{"formula": "ZrCuAl2", "sg": "Cmcm", "xc": "r²SCAN", "calculated bandgap [eV]": 0.00}
{"formula": "CsCuPaS4", "sg": "P21/m", "xc": "r2SCAN+rVV10", "absorption cross section per unit volume of a small sphere in water from 400 to 700 nm [μm²/μm³]": 18, "absorption cross section per unit volume of a small sphere in water from 700 to 1350 nm [μm²/μm³]": 5.1}
{"formula": "magnesium tantalate", "sg": "Pmn21", "case": "600 K", "xc": "r²SCAN", "lattice thermal conductivity along the a axis within a single 100 nm grain [W/(m K)]": 3.2, "lattice contribution to the thermal conductivity along b within one grain of size 100 nm [W/(m K)]": 2.5, "c-axis κ_ph within one 100 nm crystallite [W/(m K)]": 2.2}
{"formula": "KInF3", "sg": "C2/m", "xc": "r²SCAN", "electron effective mass at 2° from the normal to the ab plane [m0]": 0.53, "electron effective mass m_e* along the b direction [m0]": 0.73, "electron effective mass in a direction tilted 2 degrees from the a axis [m0]": 3.8}